First-principles data

* Fr4RuO4 in I4/m, 99Ru Mössbauer spectrum: r2SCAN+rVV10 Ru IS vs. Ru metal 0.30 mm/s, eQV_zz(Ru) 0.04 mm/s, electric field gradient (EFG) V$_{zz}$ at ruthenium nuclei 0.52 ×10²¹ V/m², EFG asymmetry parameter η at the Ru site 0.00
* monoclinic Cu$_{3}$CeRb$_{2}$Te$_{5}$ in No. 12: r2SCAN+rVV10 saturation magnetisation μ_0M_s 0.028 T, spin polarization at the Fermi level 80 %